DFT-r2SCAN run on Br6 Ca6 Cl6 Pb1 S1 (R-3) finished: volume of the conventional unit cell (hexagonal axes, 60 atoms) = 1852 Å³
DFT-PBE run on Ni1 Pt1 V1 (Imm2) finished: unit cell volume = 79.08 Å³, number of atoms in the cell = 6
MEAM (force field) run on Li1 Mg7 (Im-3m) finished: unit cell volume = 359.3 Å³, number of atoms in the cell = 16, volume per atom = 22.46 Å³
PET-OMat-S (machine-learned potential) run on NaAlAsH (P63mc) finished: unit cell volume = 153.4 Å³, number of atoms in the cell = 8
DFT-r2SCAN run on Al6 Ga1 In17 O36 (P1) finished: unit cell volume (Z = 1) = 702.0 Å³
DFT-PBE run on As1 Mn1 W1 (P4/nmm) finished: conventional cell volume = 84.93 Å³, number of atoms in the cell = 6
DFT-r2SCAN run on Pb2Sn2HgSe5 (Cm) finished: unit cell volume (20 atoms) = 570.8 Å³
DFT-HSE06 run on Ge1 S4 Si1 (I-4) finished: volume of the conventional unit cell = 282.6 Å³, number of formula units Z = 2, volume per atom = 23.55 Å³